AgLiNaF6 (P-31c) / DFT-r2SCAN / volume of the unit cell (Z = 2) 226.1 Å³
NbHfCN (P3m1) / DFT-PBEsol / cell volume V (8 atoms) 89.80 Å³
famatinite Cu3SbS4 (I-42m) / DFT-PBEsol / unit-cell volume 303.0 Å³ / number of atoms in the cell 16
Cs3H2F (Cmcm) / SevenNet-0 (machine-learned potential) / unit cell volume (24 atoms) 773.0 Å³